Simulation summary

Compound & Space group & Case & Method & Remark & Result \\
\hline
Ga$_3$Al$_3$N$_2$P$_4$ & Pm & neutral vacant aluminum site (site 1 of 3), supercell size: 24 atoms & HSE & doubtful: the moment doesn't fit the electron count, so bands are partly filled on this k-mesh & computed gap between filled and empty levels 0.000 eV; net spin moment of the cell 2 μB; largest spin moment on one atom 0.311 μB \\
ordered Mg$_{0.2}$Zn$_{0.8}$O & Immm & silver-on-zinc substitution (site 2 of 2), substituted fraction x = 1/20 & r2SCAN+rVV10 & - & computed gap between filled and empty levels 0.392 eV \\
Rb$_2$MnF$_5$ & P4/mmm & titanium-on-manganese substitution, substituted fraction x = 1/4 & HSE & - & computed gap between filled and empty levels 2.038 eV; net spin moment of the cell 5 μB; largest spin moment on one atom 4.379 μB \\
YAlO$_3$ & R-3c & titanium-on-yttrium substitution, substituted fraction x = 1/8 & HSE & - & computed gap between filled and empty levels 3.050 eV; net spin moment of the cell 1 μB; largest spin moment on one atom 0.905 μB \\
Sn2SSe3 & P1 & P substituting for Se (site 5 of 6), 1 in 12 & rVV10 & - & computed gap between filled and empty levels 0.000 eV \\
CaCu$_3$Sn$_4$O$_{12}$ & Im-3 & selenium-on-oxygen substitution, substituted fraction x = 1/24 & r²SCAN & doubtful: two programs disagree under PBEsol & computed gap between filled and empty levels 0.758 eV \\
In$_5$AlPSb$_5$ & P1 & neutral antisite phosphorus on the antimony sublattice (site 2 of 5), supercell size: 36 atoms & GGA-PBEsol & - & computed gap between filled and empty levels 0.000 eV \\
In$_5$GaN$_6$ & Cm & oxygen-on-nitrogen substitution (site 6 of 6), O doping level: 8.33% & r²SCAN & - & computed gap between filled and empty levels 0.000 eV \\
zinc-blende HgSe & - & cobalt-on-mercury substitution, Co doping level: 12.5% & HSE & - & computed gap between filled and empty levels 0.138 eV; net spin moment of the cell 3 μB; largest spin moment on one atom 2.635 μB \\
BaNiO2 & Cmcm & iridium-for-nickel substitution, x_Ir = 25% & LAK & - & computed gap between filled and empty levels 0.000 eV \\
LiAgBi$_2$Se$_4$ & P2/m & neutral antisite silver on the lithium sublattice, supercell size: 32 atoms & GGA-PBEsol & - & computed gap between filled and empty levels 0.149 eV \\
RuLaBa$_2$O$_6$ & R-3 & Lu-on-Ba substitution, substituted fraction x = 1/6 & HSE & not the ground state & computed gap between filled and empty levels 0.053 eV; net spin moment of the cell 8 μB; largest spin moment on one atom 1.817 μB \\